According to r²SCAN, Ba3Ga2Sn4 (C2/m, monoclinic) has an energy above hull of 14 meV/atom, a cohesive energy of 3.43 eV/atom, a states at Fermi level of 0.50 per eV per atom, an unenhanced Sommerfeld coefficient of 10.53 mJ/(mol K²), a density of 5.70 g/cm³ and a formation energy with spin-orbit coupling of -0.668 eV/atom.